Compound  Space group  Functional  Calculated band gap [eV]
ClHgO4Re  C2/m  DFT-HSE06  4.3